* Nb3AsN [Pm-3m]: PBEsol+DMFT largest long-lived d-shell local moment in the paramagnetic state 0.052 Bohr magnetons, largest instantaneous d-shell magnetic moment 1.672 Bohr magnetons, quasiparticle mass enhancement 1.101
* K2NiCl5 [I4mm], fixed Rb2NiCl5 cell: PBEsol+DMFT largest long-lived d-shell local moment in the paramagnetic state 1.033 Bohr magnetons, largest instantaneous d-shell magnetic moment 1.391 Bohr magnetons
* CoAu4Mg3 [I4/mmm]: PBEsol+DMFT largest long-lived d-shell local moment in the paramagnetic state 1.710 Bohr magnetons, largest instantaneous d-shell magnetic moment 1.876 Bohr magnetons
* Sc2Ti2Ir3 [R-3m], +1.5% uniaxial strain along [1-100]: PBEsol+DMFT largest long-lived d-shell local moment in the paramagnetic state 0.069 Bohr magnetons, largest instantaneous d-shell magnetic moment 1.556 Bohr magnetons, quasiparticle mass enhancement 1.055
* MgMn5O8 [I-4m2]: PBEsol+DMFT (remark: not the ground state) largest long-lived d-shell local moment in the paramagnetic state 4.797 Bohr magnetons, largest instantaneous d-shell magnetic moment 4.818 Bohr magnetons
* Ta2Co [I4/mcm], biaxially strained by +1% in the (110) plane: PBEsol+DMFT largest long-lived d-shell local moment in the paramagnetic state 0.078 Bohr magnetons, largest instantaneous d-shell magnetic moment 1.436 Bohr magnetons, quasiparticle mass enhancement 1.077
* TiCrB4 [P6/mmm]: PBEsol+DMFT largest long-lived d-shell local moment in the paramagnetic state 0.563 Bohr magnetons, largest instantaneous d-shell magnetic moment 1.969 Bohr magnetons, quasiparticle mass enhancement 1.426
* ZrVGe [I4/mmm]: PBEsol+DMFT largest long-lived d-shell local moment in the paramagnetic state 0.233 Bohr magnetons, largest instantaneous d-shell magnetic moment 1.880 Bohr magnetons, quasiparticle mass enhancement 1.234